Simulation summary

Calculations on stannite Ag₂CdGeSe₄ (start: HSE06, carriers: electrons) with G0W0@HSE06, with spin-orbit coupling where it matters, at 300 K yield a G0W0 electron density-of-states effective mass of 0.11 m₀. Calculations on La₂CuN (Cmcm, #63) with DFT (r2SCAN) yield a Fermi-level DOS projected onto La 5d orbitals (per eV per La atom) of 0.90, a Fermi-level DOS projected onto La 4f orbitals (per eV per La atom) of 0.10, a Fermi-level DOS projected onto Cu 3d orbitals (per eV per Cu atom) of 0.10 and a Fermi-level DOS projected onto N 2p orbitals (per eV per N atom) of 0.12. Calculations on Ti₄InSn (C2/m, #12) with DFT (r2SCAN) yield a closest Ti–Ti contact distance of 2.83 Å, a shortest Ti–Sn distance of 2.91 Å and a shortest Ti–In distance of 2.92 Å. With DFT (r2SCAN), we obtain for the (10-10) surface of AuIn (P63/mmc) (14.9 Å film) an average nearest-neighbor distance of 2.796 Å, a slab thickness between the outermost nuclei of 13.04 Å and a shortest interatomic distance of 2.767 Å.